Simulation summary

Within r2SCAN+rVV10 with HSE06 band edges, LaBO₃(100) on top of trigonal SiO₂(10-10) is found to have a valence-band offset (LaBO₃ minus SiO₂) of 1.13 eV and a conduction-band offset (LaBO₃ minus SiO₂) of 0.00224 eV. P63/mmc CaIn2P2(0001) on P-421m BaS3(100), fit 2 was studied in r2SCAN+rVV10 with HSE06 band edges, where its valence-band offset (CaIn₂P₂ minus BaS₃) equals 2.04 eV and its conduction-band offset (CaIn₂P₂ minus BaS₃) equals 0.731 eV. TeO₃(01-12) on top of tetragonal HfO₂(001) was studied in r2SCAN+rVV10 with HSE06 band edges, where its valence-band offset (TeO₃ minus HfO₂) equals -0.77 eV and its conduction-band offset (TeO₃ minus HfO₂) equals -3.93 eV. KYS₂(0001) on top of NaYS₂(0001) was studied in r2SCAN+rVV10 with HSE06 band edges, where its valence-band offset (KYS₂ minus NaYS₂) equals -0.00420 eV and its conduction-band offset (KYS₂ minus NaYS₂) equals 0.0660 eV.